Computed values

1. monoclinic cupric oxide: r2SCAN spin magnetic moment of Cu 0.58 Bohr magnetons; vs experimental value: ordered moment = 0.65 μB (for Cu)